Computed values

[DFT-r2SCAN] Sc2Fe3Pt in P63/mmc, no. 194: μ_Sc = -0.52 μB, μ_Fe = 2.74 μB, μ_Pt = 0.32 μB
[r2SCAN+rVV10] Na4SiSe4 in Pnma, no. 62: average Bader volume of Na = 10.3 Å3, average Bader volume of Si = 8.2 Å3, average Bader volume of Se = 44.8 Å3
[DFT-r2SCAN] Sr2HIO6 in P1, no. 1: number of 1s electrons per hydrogen atom in filled states = 0.3, barycentre of the filled part of the H 1s band referenced to the valence band edge E_v = -6.33 eV, number of 5p electrons per iodine atom in filled states = 1.4, barycentre of the filled part of the I 5p band referenced to the valence band edge E_v = -5.53 eV, number of 2p electrons per oxygen atom in filled states = 5.1, barycentre of the filled part of the O 2p band referenced to the valence band edge E_v = -2.00 eV
[DFT-r2SCAN] LaAc(AsO4)2 in I-4m2, no. 119: number of 5f electrons per actinium atom in filled states = 0.4, barycentre of the filled part of the Ac 5f band referenced to the valence band edge E_v = -1.81 eV, number of 4s electrons per arsenic atom in filled states = 0.5, barycentre of the filled part of the As 4s band referenced to the valence band edge E_v = -7.53 eV, number of 4p electrons per arsenic atom in filled states = 1.2, barycentre of the filled part of the As 4p band referenced to the valence band edge E_v = -4.11 eV
[PET-MAD-S 1.6 (machine-learned potential)] BeCdPo2 in Pmn21, no. 31 (remark: without LO-TO splitting): highest optical phonon frequency at Γ = 419 cm⁻¹
[DFT-r2SCAN] Cu2RuO3 in P21/m: D_calc = 6.85 g/cm3, signed distance to the hull of all other phases (positive above) = 78 meV atom⁻¹, atomization energy per atom = 4.54 eV atom⁻¹, DOS(E_F) = 0.24 per eV per atom
[DFT-r2SCAN] Nb2RuPd6 in C2/m, no. 12: ε′(633 nm) = 2.1, imaginary permittivity ε″ at 633 nm = 33
[HSE06 with spin–orbit coupling] CaB2C2 in I4/mcm, no. 140, valence-band holes: thermopower S with 1e+18 carriers/cm³ at 300 K = 560 μV K⁻¹, thermopower S with 1e+19 carriers/cm³ at 300 K = 363 μV K⁻¹, thermopower S with 1e+20 carriers/cm³ at 300 K = 178 μV K⁻¹, thermopower S with 1e+21 carriers/cm³ at 300 K = 64 μV K⁻¹
[DFT-r2SCAN] YAgZn3 in Cmcm, no. 63: enthalpy of formation = -0.28 eV atom⁻¹
[DFT-r2SCAN] Ba3SrCd2S6 in Cm, no. 8: wavenumber of the lowest-lying optical phonon at the Brillouin zone centre (negative if imaginary) = 46.76 cm⁻¹, direction-averaged optical dielectric constant = 5.119, orientationally averaged refractive index in the long-wavelength limit = 2.263
[DFT-r2SCAN] BaV2O4(SeO3)2·H2O in P21/c, no. 14: nearest-neighbour H–O distance = 0.97 angstrom, nearest-neighbour V–O distance = 1.60 angstrom, nearest-neighbour Se–O distance = 1.66 angstrom, nearest-neighbour Ba–O distance = 2.73 angstrom
[r2SCAN with HSE06 band edges] SrWON2 in P1, no. 1, Ce_Sr, Wyckoff position 1a (0.74, 0.77, 0.75) (remark: further charges may be stable): FWHM at 300 K of the luminescence from hole capture by a centre of charge +1 = 0.36 eV
[r2SCAN+rVV10] CuSnSeS2 in C2/m, on the lattice of PdSnSeS2: wavenumber of the lowest-lying optical phonon at the Brillouin zone centre (negative if imaginary) = 29.73 cm⁻¹
[DFT-r2SCAN] Zr4AlC2Sb in P-6m2, no. 187: elastic stiffness constant C11 = 228 GPa, elastic stiffness constant C12 = 88.4 GPa, elastic stiffness constant C13 = 82.9 GPa, elastic stiffness constant C33 = 245 GPa, elastic stiffness constant C44 = 97.0 GPa
[r2SCAN+rVV10 shifted to the HSE06 gap] NaInGa2Br8 in P-3, no. 147: lowest photon energy with direct absorption coefficient α_dir ≥ 1 μm⁻¹ = 5.04 eV, calculated excess of the optical onset over the energy gap = 0.22 eV, lowest photon energy with direct absorption coefficient α_dir ≥ 10 μm⁻¹ = 5.22 eV, 589 nm absorption coefficient due to k-conserving transitions = 0.00 per μm, ideal solar cell efficiency for a 0.5 μm thick absorber with direct absorption only = 0.0 %
[r2SCAN with spin–orbit coupling] CsLi2(NH2)3 in Cmcm, no. 63, conduction-band electrons: thermopower S with 1e+18 carriers/cm³ at 900 K = -544 μV K⁻¹, thermopower S with 1e+19 carriers/cm³ at 900 K = -347 μV K⁻¹, thermopower S with 1e+20 carriers/cm³ at 900 K = -164 μV K⁻¹